Calculated properties

compound, symmetry, functional, computed E_gap [eV]
rhombohedral LaAcGa2O6 (lanthanum actinium gallium oxide), R32, HSE, 5.13
monoclinic In9AlGa2As12 (indium aluminum gallium arsenide), Cm, GGA-PBE, 0.00